Computed values

When monoclinic actinium cadmium arsenide (Ac2CdAs4) (P2_1) is calculated with r²SCAN, the total moment μ_tot is 0.00 μB per formula unit.
When rhombohedral Fe-Mn-Co compound Fe6Mn2Co (R-3) is calculated with r²SCAN (remark: doubtful: the cell isn't fully relaxed; another spin order may be lower), the total moment μ_tot is 23.73 μB per formula unit.
We ran r²SCAN on tetragonal calcium iron oxide (Ca3Fe2O6) (I4/mmm) and found that its total moment μ_tot is 0.00 μB per formula unit.
When tetragonal cobalt nickel gallium carbide (Co2Ni4Ga2C) (P4/mmm) is calculated with r²SCAN, the total moment μ_tot is 0.00 μB per formula unit.